Calculated properties

1. fluorite-type PtGa₂ (Fm3̄m): revPBE unit cell volume 223.0 Å³, number of formula units Z 4
2. WGeSi (I4mm): DFT-PBEsol volume of the unit cell 85.00 Å³, number of formula units Z 2
3. Na₃BiCo₂W₂O₁₂ (P1): r²SCAN+U conventional cell volume (Z = 1) 231.4 Å³
4. HfTaSe₂Te₂ (P3̄m1): SCAN+rVV10 unit cell volume 155.6 Å³, number of atoms in the cell 6